Computed values

| compound | symmetry | theory | u_rms(Br) along a at 298 K [Å] | root-mean-square displacement of bromine atoms along b at 298 K [Å] | u_rms,∥c(Br, 298 K) [Å] |
|---|---|---|---|---|---|
| monoclinic K2TeBr6 | P21/c | r2SCAN+rVV10 | 0.196 | 0.195 | 0.185 |